Simulation summary

| Crystal | Symmetry | Functional | Remark | Result |
|---|---|---|---|---|
| Pb2SbVO6 | Amm2 | PET-OMat-S (machine-learned potential) | - | unit cell volume (20 atoms) 382.9 Å³; volume per atom 19.15 Å³ |
| La2CuBr | R-3m | r2SCAN | - | unit cell volume (hexagonal axes, 24 atoms) 711.8 Å³ |
| Hf3SnC2 MAX phase | - | r2SCAN | - | unit cell volume 188.5 Å³; number of atoms in the cell 12; volume per atom 15.71 Å³ |
| Fe | Fm-3m | vdW-DF-cx | doubtful | unit cell volume (4 atoms) 39.72 Å³ |
| TaVPd4 | C2/m | r2SCAN | - | unit cell volume 180.7 Å³; number of atoms in the cell 12 |
| Ta3W2Mo | P2/m | N12 | - | unit cell volume (Z = 1) 99.26 Å³; volume per atom 16.54 Å³ |
| Pd2Te | P6_3/mmc | SevenNet-l3i5 (machine-learned potential) | - | unit cell volume (Z = 2) 120.1 Å³; volume per atom 20.02 Å³ |
| Ta6TiVCo4 | Amm2 | r2SCAN | - | unit cell volume (Z = 2) 356.6 Å³; volume per atom 14.86 Å³ |
| B1 NbC | - | HSE06 | - | unit cell volume 88.30 Å³; number of formula units Z 4; volume per atom 11.04 Å³ |
| TaTiHfNb3Si4 | Pm | r2SCAN | - | unit cell volume (10 atoms) 159.6 Å³ |
| FeF3 | P6_3/mmc | r2SCAN+U | - | unit cell volume (8 atoms) 115.2 Å³ |
| IrPtSi2 | Pmc2_1 | HSE06 | - | unit cell volume 115.7 Å³; number of atoms in the cell 8 |
| Li2AgF3 | P-3m1 | r2SCAN | - | unit cell volume (6 atoms) 59.14 Å³; volume per atom 9.857 Å³ |
| MgSnO3 | P21/m | optB88-vdW | - | unit cell volume 138.6 Å³; number of formula units Z 2; volume per atom 13.86 Å³ |
| HfCuGe | P4/nmm | SevenNet-l3i5 (machine-learned potential) | - | unit cell volume 96.91 Å³; number of formula units Z 2 |
| 1T-TiSe2 | P-3m1 | PBE+D3(BJ) | - | unit cell volume 61.38 Å³; number of formula units Z 1; volume per atom 20.46 Å³ |